DFT results

## FeLiSi<sub>2</sub>O<sub>6</sub> (C2, No. 5), start: r²SCAN
spin-polarised G0W0 from r²SCAN (with r²SCAN+U's spin-orbit coupling added) results
band gap by G0W0 from r2SCAN with spin-orbit coupling: 5.40 eV
splitting of the conduction edge between the spins by G0W0 from r2SCAN with spin-orbit coupling: 0.00 eV
margin from the conduction edge up to the lowest empty d level by G0W0 from r2SCAN with spin-orbit coupling: 0.00 eV